DFT results

Calculations on Fe₂Co [No. 139] with r²SCAN yield a cell volume V of 69.12 Å³ and a number of formula units Z of 2.

Calculations on Nb2CoIrPt8 [P-4m2] with GGA-PBEsol yield a cell volume V of 190.5 Å³ and a number of formula units Z of 1.

With r2SCAN+D4, we obtain for Mo3Te3S [R-3] a cell volume V (hexagonal axes, 42 atoms) of 1026 Å³.

With r²SCAN, we obtain for Ca₄RhAl₃ [No. 25] a cell volume V (Z = 1) of 214.1 Å³.

Calculations on D019 YMg3 [P63/mmc] with r²SCAN yield a cell volume V (Z = 2) of 200.5 Å³.

Calculations on CaPd₄Ga₈ [No. 139] with r²SCAN yield a cell volume V (26 atoms) of 424.6 Å³ and a volume per atom of 16.33 Å³.

With GGA-PBEsol, we obtain for Ta₈Nb₂MoW [No. 139] a cell volume V of 413.9 Å³, a number of formula units Z of 2 and a volume per atom of 17.25 Å³.

With PET-OMat-S (machine-learned potential), we obtain for Sr₂Bi₃ [No. 71] a cell volume V (Z = 2) of 361.9 Å³ and a volume per atom of 36.19 Å³.